Calculations on ZnNi2P2 (space group C2/m) with r2SCAN yield an unscreened plasma frequency of 4.97 eV, an RMS Fermi velocity of 5.44 ×10⁵ m/s, a resistivity–mean free path product (ρλ) of 11.5 ×10⁻¹⁶ Ω m², a minimum plasma energy ħω_p of 4.13 eV, a maximum Drude plasma frequency of 5.39 eV and a figure of merit ρλ along the optimal transport axis of 9.56 ×10⁻¹⁶ Ω m².
With r2SCAN, we obtain for Sn3IrY3 (space group C2/m) an unscreened plasma frequency of 2.47 eV, an RMS Fermi velocity of 3.07 ×10⁵ m/s, a resistivity–mean free path product (ρλ) of 27.3 ×10⁻¹⁶ Ω m², a minimum plasma energy ħω_p of 1.90 eV, a maximum Drude plasma frequency of 2.76 eV and a figure of merit ρλ along the optimal transport axis of 20.3 ×10⁻¹⁶ Ω m².
Calculations on Ba3PI2 (space group C2/m) with r2SCAN+rVV10 yield an unscreened plasma frequency of 2.71 eV, an RMS Fermi velocity of 5.21 ×10⁵ m/s, a resistivity–mean free path product (ρλ) of 35.9 ×10⁻¹⁶ Ω m², a minimum plasma energy ħω_p of 2.44 eV, a maximum Drude plasma frequency of 2.87 eV and a figure of merit ρλ along the optimal transport axis of 32.1 ×10⁻¹⁶ Ω m².
With r2SCAN, we obtain for RuMoP (space group Pnma) an unscreened plasma frequency of 2.16 eV, an RMS Fermi velocity of 2.48 ×10⁵ m/s, a resistivity–mean free path product (ρλ) of 29.0 ×10⁻¹⁶ Ω m², a minimum plasma energy ħω_p of 1.93 eV, a maximum Drude plasma frequency of 2.38 eV and a figure of merit ρλ along the optimal transport axis of 21.4 ×10⁻¹⁶ Ω m².
With r2SCAN, we obtain for Zn5Pt6Ni (space group Immm) an unscreened plasma frequency of 3.35 eV, an RMS Fermi velocity of 4.29 ×10⁵ m/s, a resistivity–mean free path product (ρλ) of 21.5 ×10⁻¹⁶ Ω m², a minimum plasma energy ħω_p of 2.57 eV, a maximum Drude plasma frequency of 3.91 eV and a figure of merit ρλ along the optimal transport axis of 18.1 ×10⁻¹⁶ Ω m².
Calculations on Al3Mo2Ti4 (space group C2/m) with r2SCAN yield an unscreened plasma frequency of 3.06 eV, an RMS Fermi velocity of 2.60 ×10⁵ m/s, a resistivity–mean free path product (ρλ) of 15.1 ×10⁻¹⁶ Ω m², a minimum plasma energy ħω_p of 2.44 eV, a maximum Drude plasma frequency of 3.50 eV and a figure of merit ρλ along the optimal transport axis of 11.2 ×10⁻¹⁶ Ω m².
With r2SCAN, we obtain for TaTiMg2N4 (space group P2/m) an unscreened plasma frequency of 4.17 eV, an RMS Fermi velocity of 5.15 ×10⁵ m/s, a resistivity–mean free path product (ρλ) of 15.3 ×10⁻¹⁶ Ω m², a minimum plasma energy ħω_p of 2.91 eV, a maximum Drude plasma frequency of 4.85 eV and a figure of merit ρλ along the optimal transport axis of 11.8 ×10⁻¹⁶ Ω m².
Calculations on GaIr2Sc3 (space group P4/mmm) with r2SCAN yield an unscreened plasma frequency of 3.70 eV, an RMS Fermi velocity of 4.69 ×10⁵ m/s, a resistivity–mean free path product (ρλ) of 18.2 ×10⁻¹⁶ Ω m², a minimum plasma energy ħω_p of 3.68 eV, a maximum Drude plasma frequency of 3.75 eV and a figure of merit ρλ along the optimal transport axis of 16.9 ×10⁻¹⁶ Ω m².
With r2SCAN, we obtain for ZnNi12Cr3 (space group P4/mmm) an unscreened plasma frequency of 2.88 eV, an RMS Fermi velocity of 1.93 ×10⁵ m/s, a resistivity–mean free path product (ρλ) of 14.7 ×10⁻¹⁶ Ω m², a minimum plasma energy ħω_p of 1.69 eV, a maximum Drude plasma frequency of 3.31 eV and a figure of merit ρλ along the optimal transport axis of 11.0 ×10⁻¹⁶ Ω m².
With r2SCAN, we obtain for CuMn4Hf5 (space group P4/mmm) an unscreened plasma frequency of 3.11 eV, an RMS Fermi velocity of 2.73 ×10⁵ m/s, a resistivity–mean free path product (ρλ) of 15.0 ×10⁻¹⁶ Ω m², a minimum plasma energy ħω_p of 1.67 eV, a maximum Drude plasma frequency of 3.62 eV and a figure of merit ρλ along the optimal transport axis of 11.2 ×10⁻¹⁶ Ω m².
With r2SCAN, we obtain for AlLaGe (space group P63/mmc) an unscreened plasma frequency of 2.49 eV, an RMS Fermi velocity of 4.78 ×10⁵ m/s, a resistivity–mean free path product (ρλ) of 40.4 ×10⁻¹⁶ Ω m², a minimum plasma energy ħω_p of 2.16 eV, a maximum Drude plasma frequency of 2.64 eV and a figure of merit ρλ along the optimal transport axis of 36.1 ×10⁻¹⁶ Ω m².
With r2SCAN, we obtain for Ni2MgH3 (space group Cmce) an unscreened plasma frequency of 4.02 eV, an RMS Fermi velocity of 5.07 ×10⁵ m/s, a resistivity–mean free path product (ρλ) of 16.2 ×10⁻¹⁶ Ω m², a minimum plasma energy ħω_p of 3.36 eV, a maximum Drude plasma frequency of 4.49 eV and a figure of merit ρλ along the optimal transport axis of 13.5 ×10⁻¹⁶ Ω m².
Calculations on In2Cu9Ca (space group R-3m) with r2SCAN yield an unscreened plasma frequency of 4.88 eV, an RMS Fermi velocity of 6.75 ×10⁵ m/s, a resistivity–mean free path product (ρλ) of 15.5 ×10⁻¹⁶ Ω m², a minimum plasma energy ħω_p of 4.46 eV, a maximum Drude plasma frequency of 5.62 eV and a figure of merit ρλ along the optimal transport axis of 11.9 ×10⁻¹⁶ Ω m².
Calculations on InNiCoTi (space group F-43m) with r2SCAN yield an unscreened plasma frequency of 3.00 eV, an RMS Fermi velocity of 4.39 ×10⁵ m/s, a resistivity–mean free path product (ρλ) of 25.7 ×10⁻¹⁶ Ω m² and a spin polarisation of the current of 98 %.
Calculations on V12Rh3Ga (space group Pmmm) with r2SCAN yield an unscreened plasma frequency of 2.45 eV, an RMS Fermi velocity of 2.15 ×10⁵ m/s, a resistivity–mean free path product (ρλ) of 19.4 ×10⁻¹⁶ Ω m², a minimum plasma energy ħω_p of 1.91 eV, a maximum Drude plasma frequency of 2.82 eV and a figure of merit ρλ along the optimal transport axis of 15.6 ×10⁻¹⁶ Ω m².
Calculations on BaNiCuP2 (space group I-4m2) with r2SCAN yield an unscreened plasma frequency of 4.43 eV, an RMS Fermi velocity of 4.92 ×10⁵ m/s, a resistivity–mean free path product (ρλ) of 13.0 ×10⁻¹⁶ Ω m², a minimum plasma energy ħω_p of 2.95 eV, a maximum Drude plasma frequency of 5.01 eV and a figure of merit ρλ along the optimal transport axis of 10.2 ×10⁻¹⁶ Ω m².
Calculations on Zn5Ba2Si (space group Cmcm) with r2SCAN yield an unscreened plasma frequency of 2.34 eV, an RMS Fermi velocity of 3.04 ×10⁵ m/s, a resistivity–mean free path product (ρλ) of 31.5 ×10⁻¹⁶ Ω m², a minimum plasma energy ħω_p of 2.00 eV, a maximum Drude plasma frequency of 2.89 eV and a figure of merit ρλ along the optimal transport axis of 21.6 ×10⁻¹⁶ Ω m².
With r2SCAN+rVV10, we obtain for AuPdSr2Sb2 (space group P-6m2) an unscreened plasma frequency of 3.55 eV, an RMS Fermi velocity of 7.93 ×10⁵ m/s, a resistivity–mean free path product (ρλ) of 31.9 ×10⁻¹⁶ Ω m², a minimum plasma energy ħω_p of 0.22 eV, a maximum Drude plasma frequency of 4.34 eV and a figure of merit ρλ along the optimal transport axis of 21.4 ×10⁻¹⁶ Ω m².
With r2SCAN, we obtain for GaZn5Ir4 (space group C2/m) an unscreened plasma frequency of 4.50 eV, an RMS Fermi velocity of 6.81 ×10⁵ m/s, a resistivity–mean free path product (ρλ) of 18.2 ×10⁻¹⁶ Ω m², a minimum plasma energy ħω_p of 4.12 eV, a maximum Drude plasma frequency of 5.06 eV and a figure of merit ρλ along the optimal transport axis of 14.8 ×10⁻¹⁶ Ω m².
With r2SCAN, we obtain for InNiLa4 (space group P21/m) an unscreened plasma frequency of 2.09 eV, an RMS Fermi velocity of 2.45 ×10⁵ m/s, a resistivity–mean free path product (ρλ) of 30.0 ×10⁻¹⁶ Ω m², a minimum plasma energy ħω_p of 1.84 eV, a maximum Drude plasma frequency of 2.34 eV and a figure of merit ρλ along the optimal transport axis of 25.6 ×10⁻¹⁶ Ω m².
With r2SCAN, we obtain for In5ZnRh6 (space group Cmmm) an unscreened plasma frequency of 4.65 eV, an RMS Fermi velocity of 8.06 ×10⁵ m/s, a resistivity–mean free path product (ρλ) of 20.5 ×10⁻¹⁶ Ω m², a minimum plasma energy ħω_p of 4.57 eV, a maximum Drude plasma frequency of 4.79 eV and a figure of merit ρλ along the optimal transport axis of 18.7 ×10⁻¹⁶ Ω m².
Calculations on ZrTi2O (space group Cmmm) with r2SCAN yield an unscreened plasma frequency of 3.62 eV, an RMS Fermi velocity of 3.62 ×10⁵ m/s, a resistivity–mean free path product (ρλ) of 14.8 ×10⁻¹⁶ Ω m², a minimum plasma energy ħω_p of 3.24 eV, a maximum Drude plasma frequency of 4.04 eV and a figure of merit ρλ along the optimal transport axis of 11.2 ×10⁻¹⁶ Ω m².
With r2SCAN, we obtain for Mo11Nb4B20 (space group Immm) an unscreened plasma frequency of 5.27 eV, an RMS Fermi velocity of 5.31 ×10⁵ m/s, a resistivity–mean free path product (ρλ) of 10.3 ×10⁻¹⁶ Ω m², a minimum plasma energy ħω_p of 4.10 eV, a maximum Drude plasma frequency of 5.91 eV and a figure of merit ρλ along the optimal transport axis of 8.30 ×10⁻¹⁶ Ω m².
With r2SCAN, we obtain for Au9Ca3Si2 (space group Pnnm) an unscreened plasma frequency of 3.60 eV, an RMS Fermi velocity of 5.43 ×10⁵ m/s, a resistivity–mean free path product (ρλ) of 22.1 ×10⁻¹⁶ Ω m², a minimum plasma energy ħω_p of 3.17 eV, a maximum Drude plasma frequency of 4.13 eV and a figure of merit ρλ along the optimal transport axis of 17.3 ×10⁻¹⁶ Ω m².